At the hybrid DFT (HSE06) level, Al2Hf2C (R-3m, no. 166) shows a volume of the conventional unit cell (hexagonal axes, 15 atoms) of 267.1 Å³ and a volume per atom of 17.81 Å³.
According to AM05, ordered Mg0.25Hg0.75O (P-43m, no. 215) has a volume of the conventional unit cell (8 atoms) of 129.3 Å³.
At the r2SCANh level, PdTi7Si16O46(O2) (P2) shows a volume of the conventional unit cell (72 atoms) of 843.8 Å³ and a volume per atom of 11.72 Å³.
According to DFT (r2SCAN), MgPbBaTeO6 (F-43m, no. 216) has a volume of the conventional unit cell (40 atoms) of 524.0 Å³.